First-principles data

| Compound | Symmetry | Theory | Remark | Result |
|---|---|---|---|---|
| LiBe2GaSe4 | I-4 | DFT-r2SCAN | - | total spin moment 0.00 μB per formula unit |
| BaGeI4 | P2/c | r²SCAN+rVV10 | - | total magnetic moment 0.00 μB per formula unit |
| Th2Mn2Co15 | R-3m | DFT-r2SCAN | - | magnetic moment 30.08 μB per formula unit |
| intermetallic Ru2CoPt4Cu | P4/mmm | r²SCAN-L | another spin order may be lower | total magnetic moment 4.52 μB/formula unit |